Simulation summary

1T-TiSSe, atomically thin sheet, layer count 3 / r2SCAN+D3(BJ) / cleavage energy E_cl: 0.43 J/m2
Mo1 S2 Se2 W1 (C2/m), atomically thin sheet, layer count 3 / rVV10 / cleavage energy E_cl: 0.46 J/m2
Ge1 S2 Se4 Sn2 (C2/m), atomically thin sheet, 1L / HSE06+D3 / cleavage energy E_cl: 0.22 J/m2
PtSSe (R-3m), sheet, 2 layers / r2SCAN+D3(BJ) / cleavage energy E_cl: 0.49 J/m2
H1 Rh1 S2 (Pmn2₁), atomically thin sheet, 1L / MACE-MPA-0+D3(BJ) (machine-learned potential) / cleavage energy E_cl: 0.53 J/m2
Sn₂ZnO₃ (tin zinc oxide) (Pmn2₁), atomically thin sheet, 1L / r2SCAN+D3(BJ) / cleavage energy E_cl: 0.16 J/m2
As2 Cu1 Se1 (P3m1), atomically thin sheet, layer count 2 / LDA / cleavage energy E_cl: 0.89 J/m2
S3 Se1 Sn1 Zr1 (Pmn2₁), atomically thin sheet, layer count 2 / PET-OMat-S+D3(BJ) (machine-learned potential) / cleavage energy E_cl: 0.37 J/m2
Zr2NbTe6 (C2/m), sheet, 2 layers / r2SCAN+D3(BJ) / cleavage energy E_cl: 0.39 J/m2
Bi2 I2 S1 Se1 (Pm), atomically thin sheet, 1L / HSE06+D3 / cleavage energy E_cl: 0.15 J/m2
CoAsO4 (C2/m), sheet, 2 layers / HSE06+D3 / cleavage energy E_cl: 0.30 J/m2
S1 Sb6 Te8 (Cm), atomically thin sheet, 1L / r2SCAN+D3(BJ) / cleavage energy E_cl: 0.32 J/m2
lutetium oxide bromide (R3̄m), atomically thin sheet, 1L / optB88-vdW / cleavage energy E_cl: 0.30 J/m2
Hf2SSe3 (P2/m), sheet, 1 layer / PET-OMat-S+D3(BJ) (machine-learned potential) / cleavage energy E_cl: 0.41 J/m2
Sn₃PtS₈ (tin platinum sulfide) (P2/m), atomically thin sheet, layer count 2 / r2SCAN+D3(BJ) / cleavage energy E_cl: 0.32 J/m2
Sb2 Se1 Te2 (C2/m), atomically thin sheet, 1L / HSE06+D3 / cleavage energy E_cl: 0.25 J/m2
BaBi2F12 (P-1), sheet, 1 layer / SevenNet-l3i5+D3(BJ) (machine-learned potential) / cleavage energy E_cl: 0.13 J/m2
S4 Se2 Sn1 W2 (Cm), atomically thin sheet, 1L / r2SCAN+D3(BJ) / cleavage energy E_cl: 0.40 J/m2